Computed values

ZnBiO2F (P4mm), holes; r2SCAN + SOC; highest power factor normalised by the relaxation time at 300 K: 12 ×10¹⁰ W/(m K² s); highest power factor normalised by the relaxation time at 600 K: 22 ×10¹⁰ W/(m K² s); highest power factor normalised by the relaxation time at 900 K: 33 ×10¹⁰ W/(m K² s)